First-principles data

| Formula | Space group | System | Method | Remark | Result |
|---|---|---|---|---|---|
| YbCmTe$_{3}$ | Cmcm, orthorhombic | - | r2SCAN+rVV10 | - | mean Bader basin volume (Yb) 16.6 Å³; mean Bader basin volume (Cm) 22.0 Å³; mean Bader basin volume (Te) 40.4 Å³ |
| ZrSnS3Se | Imm2 | Ga substituting for Sn, 1 in 4 | MACE-MPA-0 (machine-learned potential) | - | substitution energy 0.42 eV |
| NbCo$_{4}$Zn | F$\bar{4}$3m, cubic | - | r2SCAN | - | Curie Weiss temperature 1220 K |
| Sr$_{2}$PbTiO$_{6}$ | P2$_{1}$/c, monoclinic | - | r2SCAN | - | mean electron mass 0.50 electron masses |
| 21R-SiC(11$\bar{2}$0) surface | R3m, rhombohedral | outermost layer SiC, subsurface SiC | r2SCAN | - | filled surface states above valence top 0.46 eV; empty surface states below conduction bottom 0.75 eV; tensile surface stress averaged over directions -1.1 N/m |
| Na$_{2}$CuAuBr$_{6}$ | P1, triclinic | - | r2SCAN+rVV10 | - | energy above hull 51 meV/atom; cohesive energy 2.76 eV/atom; density 4.77 g/cm³; formation energy with spin-orbit coupling -0.850 eV/atom |
| TiFe$_{6}$Ge | P4/mmm, tetragonal | - | r2SCAN | - | mean Bader charge (Ti) 1.26 e; mean Bader charge (Fe) -0.14 e; mean Bader charge (Ge) -0.43 e |
| zircon-type HoAsO$_{4}$ | - | holmium vacancy, in the growth that favours it most | r2SCAN with HSE06 band edges | further charges may be stable | formation energy with Fermi level at valence band top (charge +1) 5.92 eV; formation energy with Fermi level at valence band top (charge 0) 7.45 eV; formation energy with Fermi level at valence band top (charge -1) 8.80 eV; formation energy with Fermi level at valence band top (charge -2) 10.32 eV; formation energy with Fermi level at valence band top (charge -3) 12.77 eV |
| RbNiPaSe3 | Cmcm | - | r2SCAN+rVV10 | - | volume 26.1 Å³ per atom |
| MnAl$_{2}$Te$_{4}$ | I$\bar{4}$2m, tetragonal | - | LDA | - | largest spin moment on one atom 4.038 μB |
| amorphous silicon lanthanum hafnium oxide (Si$_{0.53}$La$_{0.3}$Hf$_{0.17}$O$_{1.85}$) | - | - | r2SCAN+rVV10 | a learned potential made the glass; this method failed its lab check; its conductivities tend to be low | Allen-Feldman thermal conductivity (600 K) 0.691 W/(m K) |
| CrN(100) surface | I4/m, tetragonal | 11.2 Å film | SevenNet-l3i5 (machine-learned potential) | - | surface energy 0.81 J/m² |
| CsUMoO$_{6}$ | Imma, orthorhombic | - | r2SCAN+U | - | energy above hull 77 meV/atom; density 6.04 g/cm³ |
| La$_{2}$Pd$_{3}$Zn$_{4}$Ga | P$\bar{4}$m2, tetragonal | - | r2SCAN | - | unscreened plasma energy of free electrons 4.01 eV; least unscreened plasma energy over polarisations 2.61 eV; lowest plasmon 12.21 eV; plasmonic quality −ε1/ε2 at 633 nm 0.63; sunlight absorbed by an opaque piece 33 %; daylight through a 10 nm film 30 % |
| La$_{3}$ScPt$_{4}$ | P4/mmm, tetragonal | - | mBEEF | doubtful: it includes the strain energy of another functional's geometry | energy of formation -1.15 eV per atom |
| Cs$_{2}$MgCd$_{2}$Se$_{4}$ | C2/m, monoclinic | - | r2SCAN+rVV10 shifted to the HSE06 gap | - | calculated onset above band gap 0.10 eV; onset of direct absorption at 10 per μm 3.72 eV; direct absorption at 589 nm 0.00 per μm; efficiency of an ideal solar cell 0.5 μm thick by direct absorption 8.6 % |
| Al2Ga2AsSb3 | Pmm2 | - | TPSS | - | mean electron mass 0.12 electron masses |
| wurtzite-derived Zn$_{2}$PN$_{3}$ | - | - | rev-vdW-DF2 | - | density 5.33 g/cm³; energy above competing phases -185 meV/atom |
| Na$_{9}$CoGe$_{6}$O$_{18}$ | R3c, rhombohedral | - | r2SCAN+rVV10 | - | net moment 0.00 μB per atom |
| Ta$_{5}$V$_{16}$S$_{40}$ | P2/m, monoclinic | - | r2SCAN | - | calculated band gap 0.00 eV |
| Cs$_{6}$AuCl$_{5}$ | C2/m, monoclinic | - | r2SCAN+rVV10 | - | mean electron mass 1.60 electron masses |
| orthorhombic CaNbO$_{3}$ | - | at 600 K | r2SCAN | - | lattice thermal conductivity (a) 3.0 W/(m K); lattice thermal conductivity (b) 3.1 W/(m K); lattice thermal conductivity (c) 3.1 W/(m K) |
| AgAlSiSe$_{4}$ | I$\bar{4}$, tetragonal | - | r2SCAN+rVV10 shifted to the HSE06 gap | - | refractive index at 589 nm (across c) 2.61; refractive index at 589 nm (along c) 2.56 |
| Li2ZnSiSe4 | I-4 | - | HSE06 | - | calculated band gap 3.77 eV |